Calculated properties

With r2SCAN, we obtain for Os₃Ir (space group No. 194) a rigidity modulus of 253 GPa and a tensile modulus of 631 GPa.